According to DFT (LDA), MgMnNi2C [P4/mmm] (remark: not the ground state) has a magnetic moment of 1.14 μB per formula unit. At the DFT-r2SCAN level, SrCdBiSb [Pnma] shows a magnetic moment of 0.00 μB per formula unit. According to DFT-PBE, hexagonal BaAgAs (barium silver arsenide) [P6_3/mmc] has a magnetic moment of 0.00 μB per formula unit. According to DFT-PBEsol, NbCd3 [Pm-3m] has a magnetic moment of 0.00 μB per formula unit. According to DFT-r2SCAN, Pb2VO4 [I4/mmm] (remark: other calculations of this phase find no net moment) has a magnetic moment of 1.00 μB per formula unit. According to DFT-r2SCAN, hexagonal LiZrP (lithium zirconium phosphide) [P6_3/mmc] has a magnetic moment of 0.00 μB per formula unit. At the DFT-r2SCAN level, tetragonal Ca2LaZn3 intermetallic [P4/mmm] shows a magnetic moment of 0.21 μB per formula unit. According to DFT-r2SCAN, tetragonal barium copper sulfide fluoride (BaCuSF) [P4/nmm] has a magnetic moment of 0.00 μB per formula unit.